Computed values

TbPdGe (space group Imm2) was studied in r2SCAN, where its DOS(EF) equals 0.37 per eV per atom. Within r2SCAN+U, Ag1 Cl6 K1 U1 (space group P-31c, trigonal) is found to have an electric field gradient Vzz at K of -0.51 ×10²¹ V/m², an asymmetry parameter of the electric field gradient at K of 0.00, a size of the K NMR quadrupolar coupling CQ of 0.747 MHz, a frequency of the uppermost K NQR line of 0.373 MHz, an electric field gradient Vzz at Ag of 0.66 ×10²¹ V/m² and an asymmetry parameter of the electric field gradient at Ag of 0.00. Within r2SCAN, Cr4 Cu1 S8 Zn1 (space group F-43m, cubic) (T = 600 K) is found to have a median mean free path of heat carriers of 75 nm, a v_median of heat-carrying phonons of 3.0 km/s and a κ-weighted median phonon relaxation time of 23 ps. Within r2SCAN, stibiocolumbite (NbSbO4) is found to have a bulk-to-shear modulus ratio of 1.69, a compressional wave velocity of 4.77 km/s, a transverse acoustic velocity of 2.74 km/s, a vm of 3.04 km/s, a TD of 380 K and a κph,min of 1.0 W/(m·K). Within r2SCAN+rVV10, C18H13F3INO2 (space group P-1, triclinic) is found to have a cell volume per atom of 10.3 Å3/atom. the (001) Cu2 O5 Y2 surface (space group Pna2_1, orthorhombic) (top layer a half-occupied layer of O, then Cu, from the bulk band edges) was studied in r2SCAN, where its VBM depth below vacuum equals 5.65 eV. Within r2SCAN+SOC, Na2HgGeBr6 (space group R3) is found to have a hole-band spin splitting of 9 meV, a linear-in-k valence-band spin-splitting parameter of 0.05 eV Å and a conduction-electron spin splitting of 6 meV. Be12 W1 (space group I4/mmm, tetragonal) was studied in r2SCAN, where its interband part of Im ε(ω) at a photon energy of 3 eV equals 15 and its interband part of Im ε(ω) at a photon energy of 5 eV equals 12. Cu2Ag (space group Fd-3m) was studied in PET-OMat-S (machine-learned potential) (remark: without LO-TO splitting), where its top zone-centre optical mode equals 317 cm^-1. Al3 Ir1 (space group P6_3/mmc, hexagonal) was studied in r2SCAN, where its γ (most stable face and termination) equals 1.27 J/m² and its electron work function for the energetically most favorable surface orientation and termination equals 3.73 eV. Within r2SCAN+SOC, Ag4 Mg1 Ti1 (space group Cmmm, orthorhombic) is found to have a formation enthalpy of -0.05 eV/atom. Within r2SCAN, Mg4IrPt3 (space group P4/mmm) is found to have an optical dielectric constant (real part, 633 nm) of -14 and an Im(ε) at 633 nm of 17. Ba6 Hg1 In3 Zn2 (space group Immm, orthorhombic) ([010], [100] shear strain component = +2.25%) was studied in rev-vdW-DF2, where its density of states N(E) averaged over approximately EF ± 0.4 eV equals 0.759 states/eV per atom. CuCmOS (space group P4/nmm, tetragonal) was studied in HSE06, where its calculated band gap Eg equals 2.57 eV. ordered CuI0.75Cl0.25 (space group P-43m, cubic) (under biaxial strain of -0.5% in the (001) plane) was studied in PBEsol, where its cell volume per atom equals 24.2 Å3/atom. Within SevenNet-l3i5 (machine-learned potential), Ca1 Mg1 N2 Rh2 (space group Fmmm, orthorhombic) is found to have a cell volume per atom of 14.5 Å3/atom. Within r2SCAN, pyrite-type NiSe2 (space group Pa-3, cubic) is found to have a shear modulus G of 55 GPa and a tensile modulus of 133 GPa. gallogermanate bromide sodalite (Na4Ga3Ge3O12Br) (T = 300 K) was studied in r2SCAN, where its median mean free path of heat carriers equals 58 nm, its v_median of heat-carrying phonons equals 2.4 km/s and its κ-weighted median phonon relaxation time equals 22 ps. Ba2In2O5 (space group Ima2) was studied in r2SCANh, where its formation enthalpy equals -2.32 eV/atom. Within HSE06+SOC, GaAs0.6875Sb0.3125/ZnSe0.5Te0.5 on ZnSe0.5Te0.5(110) is found to have a valence band offset ΔEv (positive if lower in ZnSe0.5Te0.5) of 0.754 eV, a calculated band gap Eg of GaAs0.6875Sb0.3125 of 0.603 eV and a calculated band gap Eg of ZnSe0.5Te0.5 of 1.944 eV. Within r2SCAN, Ag1 Hf1 In2 (space group P4/mmm, tetragonal) is found to have a hafnium 5d occupation number per atom of 3.3, a mean energy of the filled hafnium 5d states measured from the Fermi level of -2.00 eV, a silver 4d occupation number per atom of 9.7, a mean energy of the filled silver 4d states measured from the Fermi level of -5.17 eV, an indium 5s occupation number per atom of 1.1 and a mean energy of the filled indium 5s states measured from the Fermi level of -6.11 eV. Within r2SCAN+U, Co1 O24 P6 Ti4 (space group R-3, rhombohedral) (T = 300 K) is found to have a median mean free path of heat carriers of 26 nm, a v_median of heat-carrying phonons of 3.5 km/s and a κ-weighted median phonon relaxation time of 7.7 ps. Al1 Ca1 O6 Sc1 Si1 (space group C2, monoclinic) was studied in r2SCAN, where its ωLO,max equals 1048 cm^-1. Al3 B1 N2 P2 (space group P3m1, trigonal) was studied in HISS, where its cell volume per atom equals 12.9 Å3/atom.